First-principles data

- Pd$_8$InB (space group P3m1): r2SCAN meta-GGA volume of the unit cell 589.2 Å³, number of formula units Z 4
- Ti$_4$Ni$_3$Ga (space group R$\bar{3}$m): r2SCAN meta-GGA unit-cell volume (hexagonal axes, Z = 3) 335.8 Å³
- TiNbWAl (space group I4/mmm): rMS-RPBEl conventional cell volume (16 atoms) 264.1 Å³
- Ti2V2ZnAlC2 (space group Imm2): MACE-MPA-0 (machine-learned potential) unit-cell volume (32 atoms) 415.6 Å³, volume per atom 12.99 Å³
- SrMgAl$_4$ (space group P6/mmm): PET-MAD-S 1.6 (machine-learned potential) unit-cell volume (6 atoms) 134.1 Å³
- SbOF (antimony(III) oxyfluoride) (space group C222): DFT (PBE) conventional cell volume (Z = 12) 527.4 Å³
- Zr$_4$C$_3$ (space group C2/m): DFT (PBEsol) cell volume 202.7 Å³, number of atoms in the cell 14
- In3Al3As4P2 (space group Cm): DFT (PBEsol) unit cell volume (Z = 2) 586.6 Å³
- wurtzite CdO (space group P63mc): r2SCAN meta-GGA cell volume 65.87 Å³, number of formula units Z 2, volume per atom 16.47 Å³
- CrSb2 (space group I4/mcm): MACE-MPA-0 (machine-learned potential) unit cell volume 251.6 Å³, number of atoms in the cell 12
- MgSiO$_3$ (magnesium metasilicate) (space group C2/m): SevenNet-l3i5 (machine-learned potential) unit cell volume (Z = 4) 206.7 Å³
- TiNbRu2 (space group Cmcm): HSE06 hybrid DFT unit cell volume (Z = 4) 238.2 Å³
- RbCuO (space group I4/mmm): r2SCAN+U+rVV10 unit cell volume 508.8 Å³, number of atoms in the cell 24, volume per atom 21.20 Å³
- TaB (space group I41/amd): r2SCAN meta-GGA volume of the conventional unit cell (Z = 8) 179.7 Å³
- TiNi$_4$P$_2$ (space group P4$_2$/mnm): DFT (PBEsol) unit cell volume (Z = 2) 159.6 Å³, volume per atom 11.40 Å³
- MgRuGa (space group Pmmm): r2SCAN meta-GGA unit cell volume 54.14 Å³, number of atoms in the cell 3, volume per atom 18.05 Å³
- ordered Mg$_{0.5}$Cd$_{0.5}$P$_2$ (space group Pc): r2SCAN meta-GGA cell volume V 278.9 Å³, number of atoms in the cell 12, volume per atom 23.24 Å³
- cubic Laves phase ThOs$_2$: PET-OMat-S (machine-learned potential) unit cell volume 462.2 Å³, number of atoms in the cell 24, volume per atom 19.26 Å³
- ordered Zr$_{0.25}$Ti$_{0.75}$Se$_3$ (space group Cm): rev-vdW-DF2 volume of the unit cell (32 atoms) 697.7 Å³, volume per atom 21.80 Å³
- Li2ZnBr2I2 (space group P1): r2SCAN meta-GGA volume of the conventional unit cell (7 atoms) 218.7 Å³
- Ti4MnC5 (space group I4/m): r2SCAN meta-GGA cell volume V (20 atoms) 197.6 Å³
- BeMoO$_4$ (beryllium molybdate) (space group I$\bar{4}$): r2SCAN meta-GGA unit cell volume 229.6 Å³, number of formula units Z 2
- Ce(H$_2$PO$_2$)$_3$·H$_2$O (space group P$\bar{1}$): r2SCAN+rVV10 cell volume (38 atoms) 427.5 Å³, volume per atom 11.25 Å³
- GdAgO$_2$ (space group P6$_3$/mmc): DFT (PBEsol) volume of the unit cell (8 atoms) 134.7 Å³